Within r²SCAN, CrNi14Ir (Amm2, orthorhombic) is found to have a total magnetic moment per formula unit of 12.63 μB. CsInSb2As2 (C222_1, orthorhombic) was studied in r²SCAN+rVV10, where its total magnetic moment per formula unit equals 0.00 μB. Cs3LiCuCl5 (Pnma, orthorhombic) was studied in r²SCAN+rVV10, where its total magnetic moment per formula unit equals 0.00 μB. Cs2MnH3F3 (Fmm2, orthorhombic) was studied in PBE (remark: another spin order may be lower), where its total magnetic moment per formula unit equals 3.00 μB. MgMnPd4Au2N2 (I4/mmm, tetragonal) was studied in PBEsol (remark: not the ground state), where its total magnetic moment per formula unit equals 3.41 μB. Within r²SCAN, HfRu6P4 (P-6m2) is found to have a total magnetic moment per formula unit of 0.00 μB. HfZr2 (Cmcm, orthorhombic) was studied in r²SCAN, where its total magnetic moment per formula unit equals 0.00 μB. Li4Zr2Br9Cl3 (P1, triclinic) was studied in r²SCAN, where its total magnetic moment per formula unit equals 0.00 μB.